Computed values

| Compound | Space group | Method | P K-edge linear dichroism [Mb] | BSE core-exciton binding energy of the first P K-edge peak [eV] |
|---|---|---|---|---|
| K2 P2 S6 | Immm | BSE on r2SCAN | 1.05 | 1.3 |